Computed values

Formula	Symmetry	Functional	Remark	Result
rhombohedral As4Ga4SZn	R3m	r2SCAN + spin-orbit coupling	The undoped crystal's own electrons and holes change the coefficient by 10 μV/K or more up to 10¹⁸ per cm³ at 900 K, and the second set's often at heavier doping and lower temperature too. Those values hang on the gap, and on giving electrons and holes the same relaxation time. r2SCAN usually makes a gap too narrow. HSE06 gives these bands a gap of 1.32 eV	undoped Seebeck coefficient (600 K) -575 μV/K; undoped Seebeck coefficient (900 K) -417 μV/K
Ba3SbBO3	P63/mmc	r2SCAN + spin-orbit coupling	-	undoped Seebeck coefficient (a, 900 K) -670 μV/K